Computed values

| compound | space group | case | functional | mean lattice thermal conductivity κ_L at room temperature (BTE, machine learning potential) [W/m·K] | lattice thermal conductivity along the most conductive direction at room temperature from the Boltzmann transport equation with a machine-learned potential [W/m·K] | lattice thermal conductivity along the least conductive direction at room temperature (BTE, machine-learned potential) [W/m·K] | κ_L,max/κ_L,min at room temperature (MLIP, BTE) | Tr(κ_L)/3 of the isotope-pure crystal at room temperature from the phonon Boltzmann equation with an ML interatomic potential [W/m·K] | MLIP-BTE average phonon linewidth normalized by frequency at room temperature [%] |
|---|---|---|---|---|---|---|---|---|---|
| Nb3O6Ti | R-3, #148 | temperature: 300, grain: 50 | Boltzmann equation in PET-MAD, on a structure that the potential relaxed and DFT didn't | 7.72 | 8.84 | 7.16 | 1.23 | 7.73 | 1.71 |